Task: estimate the r2SCAN+rVV10 result for monoclinic Mg4CdZnTe2Se4 (space group #4).
Answer: magnetic moment 0.00 μB/formula unit

Q: What does DFT (PBE) give for orthorhombic Na4SiSe2S2 (space group #18)?
A: The total spin moment is 0.00 μB/formula unit.

Q: What does DFT (r2SCAN) give for tetragonal Lu3YN4 (space group #123)?
A: The total spin moment is 0.00 μB/formula unit.

Task: estimate the DFT (LDA) result for rhombohedral FeNi2Ag (space group #166) (remark: another spin order may be lower).
Answer: magnetic moment 3.73 μB/formula unit